First-principles data

According to r2SCAN+rVV10, amorphous Zr31Ti28Al26Hf15 oxide (remark: a learned potential made the glass; this method failed its lab check; its conductivities tend to be low) has an Allen–Feldman κ at 600 K of 1.24 W/m-K. According to derived from HSE06, and from the study of self-trapping (r2SCAN+rVV10, with the carrier's self-interaction removed), with any spin-orbit correction, Y2NF3 in I-42d has a calculated band gap (including any spin-orbit correction) minus the self-trapped hole level depth of 2.98 eV. At the r2SCAN level, Zr8Co2C in C2/m shows a calculated bandgap of 0.0 eV. According to HSE06, SrO2 (strontium dioxide) in I4/mmm, tetragonal (at 3 GPa) has a relative change in volume ΔV/V0 of -3.379 %. At the MACE-MPA-0 (machine-learned potential) level, CdMg3Te4 in Pmm2 shows a minimum optical phonon frequency ω_min at the Γ point (imaginary modes negative) of 34.33 cm-1. At the r2SCAN level, V3Mn4Co in P4/mmm, tetragonal shows a Vzz at the Co nucleus of -0.06 ×10²¹ V/m², an EFG asymmetry (Co) of 0.00, a magnitude of the Co quadrupole coupling constant of 0.650 MHz and a max. NQR freq. (Co) of 0.139 MHz. According to r2SCAN shifted to the HSE06 gap with spin–orbit coupling, Na2U2O7 (disodium diuranate) in C2/m, monoclinic has a static index of refraction (electronic only) of 1.95, a high-frequency dielectric constant ε∞ of 3.81, a real refractive index (589 nm) of 2.01, a long-wavelength birefringence of 0.060, a Δn(589 nm) of 0.043 and a Vd of 21. According to r2SCAN, LaMg3P3 in P63/mmc, hexagonal has a mean atomic volume of 24 Å³ per atom. At the r2SCAN level, HfSiP in P4/nmm, tetragonal shows an interband part of Im ε(ω) at a photon energy of 0.5 eV of 23, an interband part of Im ε(ω) at a photon energy of 0.75 eV of 21, an interband part of Im ε(ω) at a photon energy of 1 eV of 15, an interband part of Im ε(ω) at a photon energy of 1.25 eV of 13, an interband part of Im ε(ω) at a photon energy of 1.5 eV of 9.4 and an interband part of Im ε(ω) at a photon energy of 2 eV of 10. At the GW (G₀W₀@HSE06) level, neutral antisite Al on the In sublattice (AlIn) (site 3 of 3) in ordered In0.375Ga0.5Al0.125As in Amm2, orthorhombic (32-atom cell) shows a calculated maximum gap around the Fermi energy of 1.215 eV and a calculated E_LUMO − E_HOMO of 1.215 eV. At the HSE06 level, La7Ta3W4O30 in P-1, triclinic shows a calculated bandgap of 4.9 eV. At the HSE06 with spin–orbit coupling level, electrons in BaYS2F in P4/mmm shows a thermoelectric power (TEP) at 600 K with doping of 1e+18 per cubic centimetre of -493 μV/K, a thermoelectric power (TEP) at 600 K with doping of 1e+19 per cubic centimetre of -298 μV/K and a thermoelectric power (TEP) at 600 K with doping of 1e+20 per cubic centimetre of -126 μV/K. At the HSE06+D3 level, chalcopyrite BeGeP2 shows a calculated direct band gap of 1.81 eV, a bandgap calculated with spin–orbit coupling (SOC) of 1.48 eV, a crystallographic density Dx of 3.56 g/cc and an energy relative to the most stable decomposition products of -38 meV per atom. According to r2SCAN+U, La2CrSbO7 in Imma, orthorhombic has a mean Cr spin magnetic moment including the spin polarization it induces of 3 μB. At the r2SCAN+rVV10 level, C20H24CuN18O8 in P-1, triclinic shows a 45 component of the elastic stiffness tensor in Voigt notation of -1.1 GPa, a 46 component of the elastic stiffness tensor in Voigt notation of 1.2 GPa and a 56 component of the elastic stiffness tensor in Voigt notation of 1.5 GPa. At the r2SCAN level, ThCoC2 in Amm2, orthorhombic shows a Re(ε) at 633 nm of 10 and an ε2 at 633 nm of 17. According to r2SCAN with HSE06 band edges, LaPd3 on Ge(100) (remark: this method failed its lab check) has a Schottky barrier Φn of 0.43 eV and a Schottky barrier Φp of 0.22 eV. At the r2SCAN level, RbNd2CuS4 in Cmcm, orthorhombic shows a 11 component of the elastic stiffness tensor in Voigt notation of 108 GPa, a 12 component of the elastic stiffness tensor in Voigt notation of 33.7 GPa, a 13 component of the elastic stiffness tensor in Voigt notation of 24.2 GPa, a 22 component of the elastic stiffness tensor in Voigt notation of 79.0 GPa, a 23 component of the elastic stiffness tensor in Voigt notation of 38.9 GPa and a 33 component of the elastic stiffness tensor in Voigt notation of 96.9 GPa. According to r2SCAN+U, MgMnB2O5 in P-1 (at 300 K) has an a-axis lattice thermal conductivity of 6.2 W/m-K, a lattice thermal conductivity along the b axis of 5.0 W/m-K and a lattice thermal conductivity κl in the c direction of 4.5 W/m-K. At the DSH level, ScInPbBr6 in P312, trigonal shows a calculated bandgap of 4.3 eV. According to PBEsol, VIn15 in Fmm2, orthorhombic (middle pair) has a DOS near EF (about ±0.4 eV) of 0.527 states/eV per atom, a spin polarization near the Fermi level of 11.04 %, a net spin magnetisation per cell of 5.383 μB and a maximum site-projected spin moment of 2.521 μB. According to r2SCAN, TaV4Tc3 in Im-3m, cubic has a ΔEf of -0.3 eV atom⁻¹. According to r2SCAN+rVV10, BaSrMgSbP in Cmc21, orthorhombic has a F_vib(50 K) of 26 meV per atom, a F_vib(100 K) of 21 meV per atom, a F_vib(200 K) of -2 meV per atom, a F_vib(298 K) of -36 meV per atom, a F_vib(600 K) of -184 meV per atom and a F_vib(1000 K) of -439 meV per atom. At the r2SCAN level, CuMg2V2O8 in P21/c, monoclinic (at 300 K) shows a phonon thermal conductivity of 6.9 W/m-K, a lattice thermal conductivity without isotope scattering of 6.9 W/m-K, a κL at 100 nm grain size of 4.4 W/m-K, a thermal diffusivity due to phonons of 2.5 mm²/s, an isochoric heat capacity Cv of 2.73 MJ/(m³ K) and an anharmonic phonon linewidth as a percentage of phonon frequency (weighted by heat capacity) of 1.6.